Calculated properties

Crystal  Symmetry  Method  Result
Sc$_{2}$AuS  Cmcm  r²SCAN  volume of the unit cell (Z = 4) 308.3 Å³
Co$_{3}$Rh$_{4}$O$_{12}$  Im-3  r²SCAN+U  conventional cell volume 395.6 Å³; number of atoms in the cell 38
Rb4SnGe3Sb2Bi2  Cm  PET-OMat-S+D3(BJ) (machine-learned potential)  unit cell volume 861.1 Å³; number of formula units Z 2
hexagonal pentatantalum trisilicide  P6$_{3}$/mcm  GGA-PBE  unit cell volume 258.1 Å³; number of atoms in the cell 16
zinc-blende AlP  F-43m  GGA-PBEsol  conventional cell volume 163.4 Å³; number of atoms in the cell 8; volume per atom 20.43 Å³
Ti$_{2}$CuAl$_{3}$  P-6m2  GGA-PBEsol  unit-cell volume 90.41 Å³; number of atoms in the cell 6; volume per atom 15.07 Å³
pyrochlore yttrium dititanate  -  r²SCAN  unit cell volume (88 atoms) 1029 Å³; volume per atom 11.69 Å³
Pd  Fm-3m  GGA-PBE  unit cell volume (4 atoms) 61.24 Å³